Simulation summary

[r2SCAN+rVV10] monoclinic Cl4F2K2Sn (No. 12): energy above hull = 16 meV/atom, cohesive energy = 3.56 eV/atom, density = 2.93 g/cm³, formation energy with spin-orbit coupling = -2.190 eV/atom
[r2SCAN meta-GGA] orthorhombic HfO3Pu (No. 62): energy above hull = 99 meV/atom, cohesive energy = 7.02 eV/atom, density = 11.6 g/cm³, formation energy with spin-orbit coupling = -3.341 eV/atom
[r2SCAN meta-GGA] triclinic CaO5PdV (No. 2): energy above hull = 82 meV/atom, cohesive energy = 5.28 eV/atom, density = 4.53 g/cm³
[r2SCAN meta-GGA] monoclinic BaLaN3Zr (No. 11): energy above hull = 54 meV/atom, cohesive energy = 5.82 eV/atom, density = 6.41 g/cm³
[r2SCAN meta-GGA] monoclinic Ga2O4Sr (No. 14): energy above hull = 0.0 meV/atom, cohesive energy = 5.15 eV/atom, density = 4.89 g/cm³
[r2SCAN meta-GGA] rhombohedral N8Pa3Rb3U (No. 166): energy above hull = 27 meV/atom, cohesive energy = 5.73 eV/atom, density = 7.24 g/cm³, formation energy with spin-orbit coupling = -1.418 eV/atom
[r2SCAN+rVV10] MgHgCl2 (R-3m): energy above hull = 90 meV/atom, cohesive energy = 2.88 eV/atom, density = 4.47 g/cm³, formation energy with spin-orbit coupling = -1.562 eV/atom
[r2SCAN meta-GGA] rhombohedral LaO6RhSr3 (No. 167): energy above hull = 0.0 meV/atom, cohesive energy = 5.62 eV/atom, density = 6.11 g/cm³
[r2SCAN+rVV10] Sb2SeS2 (C2/m): energy above hull = 57 meV/atom, cohesive energy = 3.14 eV/atom, density = 4.84 g/cm³, formation energy with spin-orbit coupling = -0.243 eV/atom
[r2SCAN+rVV10] rhombohedral ordered Sn0.25Ge0.75Br2 (No. 166): energy above hull = 32 meV/atom, cohesive energy = 2.89 eV/atom, density = 4.43 g/cm³, formation energy with spin-orbit coupling = -0.593 eV/atom
[r2SCAN+rVV10] trigonal Br2CHoY (No. 156) (remark: 4f levels left out): energy above hull = 1 meV/atom, density = 6.04 g/cm³
[r2SCAN meta-GGA] monoclinic Cu2P7 (No. 12): energy above hull = 0.0 meV/atom, cohesive energy = 3.65 eV/atom, density = 3.57 g/cm³
[r2SCAN meta-GGA] FrTa(PO4)2 (C2/m): energy above hull = 0.0 meV/atom, density = 4.73 g/cm³, formation energy with spin-orbit coupling = -2.673 eV/atom
[r2SCAN meta-GGA] KBeAlH6 (P312): energy above hull = 64 meV/atom, cohesive energy = 2.62 eV/atom, density = 1.41 g/cm³
[r2SCAN meta-GGA] cubic Ba4O12PbZr3 (No. 229): energy above hull = 1 meV/atom, cohesive energy = 6.29 eV/atom, density = 6.74 g/cm³, formation energy with spin-orbit coupling = -3.167 eV/atom
[r2SCAN+U] triclinic La3Mn4O24Sr5W4 (No. 1): energy above hull = 17 meV/atom, density = 6.96 g/cm³